Simulation summary

- chalcopyrite CuGaTe2, temperature: 300, doping: 20: DFT-r2SCAN complexity factor with 10²⁰ electrons per cm³ at 300 K 4.0, ratio of the best axis's peak power factor with electrons at 300 K to the worst axis's at that doping 1.3, complexity factor with 10²⁰ holes per cm³ at 300 K 1.7, ratio of the best axis's peak power factor with holes at 300 K to the worst axis's at that doping 1.0